First-principles data

* NiZnGa (Amm2): DFT-HSE06 unit cell volume 179.9 Å³, number of formula units Z 4
* rhombohedral AlC7NSi7 (R3m): DFT-HSE06 unit cell volume (hexagonal axes, 48 atoms) 495.4 Å³, volume per atom 10.32 Å³
* Sc2C (P-3m1): DFT-r2SCAN unit cell volume 54.13 Å³, number of atoms in the cell 3, volume per atom 18.04 Å³
* trigonal Ag3Cd2Mg (P-3m1): PET-MAD-S 1.6 (machine-learned potential) unit cell volume (6 atoms) 110.8 Å³